DFT-r2SCAN gives Cu2GaAlSe2S2 (C2, no. 5) a phonon free energy Fph(50 K) of 37 meV per atom, a phonon free energy Fph(100 K) of 33 meV per atom, a phonon free energy Fph(200 K) of 16 meV per atom, a phonon free energy Fph(298 K) of -12 meV per atom, a phonon free energy Fph(600 K) of -139 meV per atom and a phonon free energy Fph(1000 K) of -365 meV per atom.
r2SCAN+rVV10 predicts that C6H2NF5 (Cc, no. 9) has a phonon free energy Fph(50 K) of 151 meV per atom, a phonon free energy Fph(100 K) of 149 meV per atom, a phonon free energy Fph(200 K) of 141 meV per atom, a phonon free energy Fph(298 K) of 129 meV per atom, a phonon free energy Fph(600 K) of 64 meV per atom and a phonon free energy Fph(1000 K) of -65 meV per atom.
r2SCAN+U predicts that Sr2Fe2O5 (Ima2) has a phonon free energy Fph(50 K) of 56 meV per atom, a phonon free energy Fph(100 K) of 54 meV per atom, a phonon free energy Fph(200 K) of 43 meV per atom, a phonon free energy Fph(298 K) of 24 meV per atom, a phonon free energy Fph(600 K) of -74 meV per atom and a phonon free energy Fph(1000 K) of -260 meV per atom.
DFT-r2SCAN gives Gd3ONSe2 (C2/m) a phonon free energy Fph(50 K) of 39 meV per atom, a phonon free energy Fph(100 K) of 35 meV per atom, a phonon free energy Fph(200 K) of 17 meV per atom, a phonon free energy Fph(298 K) of -10 meV per atom, a phonon free energy Fph(600 K) of -137 meV per atom and a phonon free energy Fph(1000 K) of -363 meV per atom.